DFT results

Task: estimate the DFT (r2SCAN) result for Y₂PtAu (Amm2).
Answer: interband contribution to ε2 at 3 eV 8.8 and interband contribution to ε2 at 5 eV 7.2